Computed values

Mg2BeHg3Se3Te3 in Cm | HSE | unit cell volume (24 atoms) 695.8 Å³
Pt₂CuZn₅ in I4/mmm, No. 139 | HSE | unit cell volume (16 atoms) 224.7 Å³
Sr in Fm-3m | r²SCAN | cell volume 225.9 Å³ | number of atoms in the cell 4 | volume per atom 56.47 Å³
Na₂VCl₆ in P3̄, No. 147 | r2SCAN+rVV10 | unit-cell volume (9 atoms) 217.6 Å³
Ba₂Sr₃Pd in Immm, No. 71 | r²SCAN | unit cell volume 612.6 Å³ | number of atoms in the cell 12 | volume per atom 51.05 Å³
BaCuGa in P6̄m2, No. 187 | r²SCAN | unit cell volume 80.21 Å³ | number of formula units Z 1 | volume per atom 26.74 Å³
NbMoN₂ in P6̄m2, No. 187 | r²SCAN | cell volume V (4 atoms) 41.88 Å³ | volume per atom 10.47 Å³
Zr4CoNi3Ge4 in I-42m | PET-OMat-S (machine-learned potential) | cell volume V 384.0 Å³ | number of atoms in the cell 24
Hf₂N₂O in I4/mmm, No. 139 | DFT-LDA | unit cell volume 167.0 Å³ | number of atoms in the cell 10
TiVSi₂ in Immm, No. 71 | GGA-PBEsol | unit cell volume 107.3 Å³ | number of formula units Z 2
ZnHSe in C2/m, No. 12 | r2SCAN+rVV10 | conventional cell volume (Z = 4) 244.1 Å³
LaFePtSi₂ in I4̄m2, No. 119 | MACE-MPA-0 (machine-learned potential) | unit cell volume (10 atoms) 173.7 Å³